Simulation summary

monoclinic Mo<sub>2</sub>SbSe<sub>2</sub> (P2<sub>1</sub>/m)
functional: r²SCAN
formation energy per atom: -0.42 eV per atom

monoclinic IrMn<sub>3</sub>Sc<sub>2</sub> (C2/m)
functional: r²SCAN
formation energy per atom: -0.47 eV per atom

monoclinic Ba<sub>2</sub>S<sub>4</sub>V (P2<sub>1</sub>/m)
functional: r2SCAN+rVV10
formation energy per atom: -1.91 eV per atom

orthorhombic LiO<sub>8</sub> (F222)
functional: rVV10
formation energy per atom: -0.45 eV per atom

Ba2Ag2Au3 (Cmcm)
functional: r²SCAN
formation energy per atom: -0.57 eV per atom

monoclinic CrLiO<sub>7</sub>V<sub>2</sub> (C2)
functional: r2SCAN+U
formation energy per atom: -2.40 eV per atom

tetragonal LaPd<sub>2</sub>Sc (P4/mmm)
functional: BEEF-vdW
formation energy per atom: -0.79 eV per atom

orthorhombic As<sub>3</sub>GaIn<sub>5</sub>Sb<sub>3</sub> (Pmm2)
functional: LDA
remark: doubtful: it includes the strain energy of another functional's geometry
formation energy per atom: -0.12 eV per atom

orthorhombic palladium silicide (Pnma)
functional: r²SCAN
formation energy per atom: -0.68 eV per atom
experimental value: Pd2Si (P-62m): formation enthalpy -240 kJ/mol (298 K)

BiInF6 (P-3)
functional: r²SCAN
formation energy per atom: -2.66 eV per atom

alpha-boron suboxide
functional: r2SCAN+rVV10
formation energy per atom: -0.76 eV per atom

tetragonal CuGaS<sub>4</sub>Zn<sub>2</sub> (I-42m)
functional: r²SCAN
formation energy per atom: -0.84 eV per atom